Simulation summary

monoclinic ZrO2 (space group P21/c), N on O's site next to Si on Zr's site by hybrid DFT (HSE06) (remark: the host may rearrange around N_O–Si_Zr(+7); N_O–Si_Zr(+7) may not be converged) → metastable ε(6+/7+) − Ev 1.24 eV, metastable Ec − ε(6+/7+) 3.97 eV
m-hafnium(IV) oxide, Sr–Y complex (Sr_{Hf}–Y_{Hf}) by DFT (r2SCAN) → metastable ε(3−/2−) − Ev 0.51 eV